Calculated properties

## Rb2SrThS4 (rubidium strontium thorium sulfide) (No. 10), vacancy on the Th sublattice
r2SCAN+rVV10 with HSE06 band edges results
remark: further charges may be stable
unpaired-electron count n_unp at a net charge of +2: 0.00
unpaired-electron count n_unp at a net charge of +1: 1
unpaired-electron count n_unp at a net charge of 0: 0.00
unpaired-electron count n_unp at a net charge of -3: 1
unpaired-electron count n_unp at a net charge of -4: 0.00

## Ag3ZnGa3 intermetallic (No. 176)
r2SCAN results
ε2^inter(0.5 eV): 167
ε2^inter(0.75 eV): 89
ε2^inter(1 eV): 77
ε2^inter(1.25 eV): 70
ε2^inter(1.5 eV): 46
ε2^inter(2 eV): 25

## CoNi6Ga intermetallic (No. 123)
r2SCAN results
total magnetic moment per atom: 0.7 μB per atom

## Rb2MnSO4F3 (No. 14)
r2SCAN+U results
Vzz at the S nucleus: 3.40 ×10²¹ V/m²
quadrupole asymmetry parameter for sulfur: 0.76
absolute value of eQV_zz/h at the sulfur nucleus: 5.70 MHz
max. NQR freq. (S): 3.11 MHz

## V4CuGaC2 (vanadium copper gallium carbide) (No. 187)
r2SCAN results
shear elastic modulus: 98.8 GPa
E: 253 GPa
Poisson's ratio σ: 0.28
mass per unit volume: 6.50 g/cc
bulk modulus of elasticity: 191 GPa
A^U: 0.03

## Nb2VSe4 (C2/m), (010) surface, 5.2 Å film
PBEsol+DMFT results
remark: not the ground state
highest long-lived on-site d-electron moment in the paramagnetic (PM) phase: 2.796 μ_B
largest instantaneous d-electron local moment: 2.988 μ_B

## Mg5Ni6Ge (magnesium nickel germanide) (No. 71)
r2SCAN results
mean Bader effective charge QB of Mg: 1.56 e
mean Bader effective charge QB of Ni: -1.27 e
mean Bader effective charge QB of Ge: -0.22 e

## TaC/6H-SiC (000-1) Schottky contact
r2SCAN results
γ_int: 1.89 J/m^2

## ordered Ga0.25Al0.75Sb (No. 215), vacancy on the Al sublattice
r2SCAN+rVV10 with HSE06 band edges results
E(3-/2-) - E_VBM: 0.81 eV
E_CBM - E(3-/2-): 0.31 eV

## tetragonal rutile SnO2, vacancy on the Sn sublattice
r2SCAN results
remark: v_Sn can rearrange into a lower defect
metastable E(3-/2-) - E_VBM: 1.27 eV

## BaGaAl (Cm)
r2SCAN results
shortest Ga–Al bond length: 2.62 angstrom
shortest Ba–Ga bond length: 3.45 angstrom
shortest Ba–Al bond length: 3.48 angstrom

## ScIrGa3 (Pm-3m)
r2SCAN results
unscreened free-carrier plasma energy ħω_p: 3.01 eV
lowest bulk plasmon energy: 16.88 eV
solar absorptance at zero transmittance: 47 %
visible transmittance T_vis at a film thickness of 10 nm: 24 %
average interband ε₂ between 800 and 2500 nm: 34